Simulation summary

| compound | space group | method | ΔE$_f$ [eV per atom] |
|---|---|---|---|
| Cd$_2$Hg$_2$SeTe$_3$ | No. 156 | vdW-DF3-opt2 | -0.23 |